compound & space group & functional & modulus of rigidity (G) [GPa] & Young's modulus (Y) [GPa] & lateral contraction ratio ν & calculated density [g/cm^3] & bulk modulus −V(∂P/∂V) [GPa] & Ranganathan–Ostoja-Starzewski anisotropy index \\
\hline
PdPt6Cu & P4/mmm, #123 & r2SCAN meta-GGA & 78.1 & 212 & 0.36 & 18.8 & 249 & 0.40 \\
BaPd3Cu2 & P6/mmm, #191 & r2SCAN meta-GGA & 45.3 & 119 & 0.31 & 8.91 & 105 & 0.05 \\
PtAuSn4 & P4/mmm & r2SCAN meta-GGA & 11.6 & 33.2 & 0.44 & 9.99 & 86.7 & 2.1 \\
Y2Pt4In3Si & P-4m2, #115 & r2SCAN meta-GGA & 26.0 & 72.9 & 0.40 & 10.8 & 121 & 1.1 \\